First-principles data

| Formula | Symmetry | Method | Remark | Mixing enthalpy with respect to P4/mmm InBi and P4/mmm GaBi [meV per atom] |
|---|---|---|---|---|
| Bi3Ga2In | No. 10 | HSE06 hybrid DFT | doubtful: it includes the strain energy of another functional's geometry | 11.28 |